Simulation summary

Calculations on Ba2BiFeO6 in Fm-3m with r2SCAN+U shifted to the HSE06 gap yield a direct absorption coefficient at 589 nm of 0.50 per μm and a η_max of an ideal 0.5 μm thick solar cell (direct transitions only) of 12.3 %.